{"compound": "barium lanthanum molybdenum oxide (Ba2LaMoO6)", "space_group": "C2/m", "method": "r2SCAN+U", "⟨V_Bader⟩(Ba) [Å3]": 23.6, "⟨V_Bader⟩(La) [Å3]": 17.7, "⟨V_Bader⟩(Mo) [Å3]": 9.3, "⟨V_Bader⟩(O) [Å3]": 14.3}
{"compound": "Y5Cu", "space_group": "C2/m", "method": "r²SCAN", "⟨V_Bader⟩(Y) [Å3]": 28.0, "⟨V_Bader⟩(Cu) [Å3]": 31.6}
{"compound": "Pt12In3Sb", "space_group": "P4/mmm", "method": "r²SCAN", "⟨V_Bader⟩(Pt) [Å3]": 17.2, "⟨V_Bader⟩(In) [Å3]": 12.8, "⟨V_Bader⟩(Sb) [Å3]": 14.8}
{"compound": "MnPd4Zn", "space_group": "C2/m", "method": "r²SCAN", "⟨V_Bader⟩(Mn) [Å3]": 10.6, "⟨V_Bader⟩(Pd) [Å3]": 16.5, "⟨V_Bader⟩(Zn) [Å3]": 10.9}
{"compound": "LaScS2", "space_group": "R3m", "method": "r²SCAN", "⟨V_Bader⟩(La) [Å3]": 23.9, "⟨V_Bader⟩(Sc) [Å3]": 11.0, "⟨V_Bader⟩(S) [Å3]": 25.9}
{"compound": "Gd4GaSbS9", "space_group": "Aea2", "method": "r²SCAN", "⟨V_Bader⟩(Gd) [Å3]": 16.6, "⟨V_Bader⟩(Ga) [Å3]": 12.1, "⟨V_Bader⟩(Sb) [Å3]": 22.0, "⟨V_Bader⟩(S) [Å3]": 26.4}
{"compound": "NbVW2", "space_group": "Immm", "method": "r²SCAN", "⟨V_Bader⟩(Nb) [Å3]": 14.9, "⟨V_Bader⟩(V) [Å3]": 11.2, "⟨V_Bader⟩(W) [Å3]": 18.3}
{"compound": "rubidium thallium indium iodide (RbTlIn2I6)", "space_group": "R3", "method": "r2SCAN+rVV10", "⟨V_Bader⟩(Rb) [Å3]": 32.8, "⟨V_Bader⟩(Tl) [Å3]": 37.4, "⟨V_Bader⟩(In) [Å3]": 23.4, "⟨V_Bader⟩(I) [Å3]": 51.8}
{"compound": "BaCa5Zn6", "space_group": "Cmmm", "method": "r²SCAN", "⟨V_Bader⟩(Ba) [Å3]": 28.5, "⟨V_Bader⟩(Ca) [Å3]": 15.9, "⟨V_Bader⟩(Zn) [Å3]": 33.9}
{"compound": "nickel zinc silicide (Ni8ZnSi2)", "space_group": "Immm", "method": "r²SCAN", "⟨V_Bader⟩(Ni) [Å3]": 11.2, "⟨V_Bader⟩(Zn) [Å3]": 10.4, "⟨V_Bader⟩(Si) [Å3]": 10.4}
{"compound": "iron protactinium fluoride (FePaF6)", "space_group": "Immm", "method": "r2SCAN+U", "⟨V_Bader⟩(Fe) [Å3]": 9.7, "⟨V_Bader⟩(Pa) [Å3]": 18.4, "⟨V_Bader⟩(F) [Å3]": 17.2}
{"compound": "rubidium lithium uranium selenide (Rb2Li2USe4)", "space_group": "C2/m", "method": "r2SCAN+rVV10", "⟨V_Bader⟩(Rb) [Å3]": 28.7, "⟨V_Bader⟩(Li) [Å3]": 3.6, "⟨V_Bader⟩(U) [Å3]": 21.0, "⟨V_Bader⟩(Se) [Å3]": 40.0}
{"compound": "ordered Mg0.75Zn0.25Se", "space_group": "P-43m", "method": "r2SCAN+rVV10", "⟨V_Bader⟩(Mg) [Å3]": 6.7, "⟨V_Bader⟩(Zn) [Å3]": 14.9, "⟨V_Bader⟩(Se) [Å3]": 41.5}
{"compound": "HfP2Se6", "space_group": "Fdd2", "method": "r2SCAN+rVV10", "⟨V_Bader⟩(Hf) [Å3]": 13.3, "⟨V_Bader⟩(P) [Å3]": 14.5, "⟨V_Bader⟩(Se) [Å3]": 36.2}
{"compound": "magnesium chromium vanadium oxide (Mg2CrV3O11)", "space_group": "P-1", "method": "r2SCAN+U", "⟨V_Bader⟩(Mg) [Å3]": 5.0, "⟨V_Bader⟩(Cr) [Å3]": 7.7, "⟨V_Bader⟩(V) [Å3]": 7.1, "⟨V_Bader⟩(O) [Å3]": 15.1}
{"compound": "zinc vanadium oxide (ZnV3O8)", "space_group": "Iba2", "method": "r2SCAN+U", "⟨V_Bader⟩(Zn) [Å3]": 8.8, "⟨V_Bader⟩(V) [Å3]": 7.3, "⟨V_Bader⟩(O) [Å3]": 14.4}